Computed values

copper manganese chromium selenide (CuMnCr4Se8) [F-43m, #216]
functional: r2SCAN
net magnetic moment: 16.00 μB/formula unit

Mn2FeB2 [P4/mbm]
functional: r2SCAN
net magnetic moment: 6.53 μB/formula unit

Fe4Ni5 [I4/mmm]
functional: LDA
net magnetic moment: 13.84 μB/formula unit

brannerite-type O6Ti2U
functional: PBEsol+SOC
net magnetic moment: 1.62 μB/formula unit

tungsten molybdenum oxide (WMo2O8) [P-3m1, #164]
functional: r2SCANh
net magnetic moment: 0.24 μB/formula unit

iron germanide (Fe3Ge) [Pm-3n, #223]
functional: PBEsol
net magnetic moment: 6.76 μB/formula unit

intermetallic FePt2Ga [I4/mmm, #139]
functional: WC
net magnetic moment: 3.30 μB/formula unit

intermetallic LaRuCo2 [C2/m, #12]
functional: HSE12
remark: another spin order may be lower
net magnetic moment: 4.32 μB/formula unit

copper tungsten molybdenum oxide (Cu2WMoO8) [C2/m, #12]
functional: r2SCAN
remark: the magnetic order is undecided
net magnetic moment: 2.00 μB/formula unit

Na3Co4S8 [P-3m1]
functional: PBE
net magnetic moment: 0.58 μB/formula unit

YNb3O6 [P6322]
functional: r2SCAN
net magnetic moment: 0.00 μB/formula unit

intermetallic La4In [I4/m, #87]
functional: r2SCAN
net magnetic moment: 0.00 μB/formula unit